DFT results

Au₂Cu [I4/mmm]; PBEsol; unit cell volume (Z = 2) 90.94 Å³
O₈PSr₃V [R3m]; r2SCAN; unit cell volume (hexagonal axes) 526.1 Å³; number of formula units Z 3; volume per atom 13.49 Å³
CdPbS₂ [P3m1]; LDA; unit cell volume (Z = 1) 111.5 Å³; volume per atom 27.89 Å³
NbP₂Ta [Pmm2]; SCAN; unit cell volume 62.83 Å³; number of formula units Z 1; volume per atom 15.71 Å³
As₂LaZn₂ [P-3m1]; r2SCAN+SOC; unit cell volume 110.0 Å³; number of atoms in the cell 5
Zn2Mo3O8 [P63mc]; RPBE; unit cell volume 302.4 Å³; number of atoms in the cell 26
Nb3VC2N2 [P3m1]; PBEsol; unit cell volume (Z = 1) 83.25 Å³
NaNbO3 [R3m]; PBE; unit cell volume (hexagonal axes, Z = 3) 191.0 Å³
zirconium(IV) oxide (ZrO₂) [I4/m]; PBEsol; unit cell volume (24 atoms) 341.0 Å³
CsCo2Cl5 [Cmmm]; r2SCAN+U+rVV10; unit cell volume 366.9 Å³; number of formula units Z 2; volume per atom 22.93 Å³
N₂ScZr [R-3m]; HSE06; unit cell volume (hexagonal axes, Z = 3) 138.8 Å³; volume per atom 11.57 Å³
AgCoTi₆ [I4/mmm]; PBEsol; unit cell volume 247.8 Å³; number of atoms in the cell 16
TlSe-type TlInTe2 [I4/mcm]; LDA; unit cell volume (Z = 4) 493.0 Å³; volume per atom 30.81 Å³
ScNiC2 [Amm2]; PBEsol; unit cell volume 82.93 Å³; number of atoms in the cell 8
GeIrPtSi [Pm]; PET-OMAD-S (machine-learned potential); unit cell volume 120.6 Å³; number of formula units Z 2; volume per atom 15.07 Å³
Al₂Ga₂RhRu₃Ta₄ [Imm2]; HISS; unit cell volume (24 atoms) 357.8 Å³; volume per atom 14.91 Å³